Simulation summary

We ran LAK on LaIn3 intermetallic (#221) and found that its cell volume V (Z = 1) is 116.7 Å³ and its volume per atom is 29.18 Å³.